CaSn4Te5 (space group I4/mmm) by HSE06 with spin–orbit coupling -> S_undoped(300 K) with DOS scattering 301 μV/K, S_undoped(600 K) with DOS scattering 187 μV/K, S_undoped(900 K) with DOS scattering 135 μV/K
ZrPdSn (space group F-43m) by r2SCAN with spin–orbit coupling (remark: The undoped crystal's own electrons and holes change the coefficient by 10 μV/K or more up to 10¹⁹ per cm³ at 600 K and up to 10²⁰ at 900 K, and the second set's often at heavier doping and lower temperature too. Those values, of which some even have their sign reversed, hang on the gap, and on giving electrons and holes the same relaxation time. HSE06 gives these bands a gap of 0.63 eV) -> S_undoped(300 K) with DOS scattering -312 μV/K, S_undoped(600 K) with DOS scattering -199 μV/K, S_undoped(900 K) with DOS scattering -150 μV/K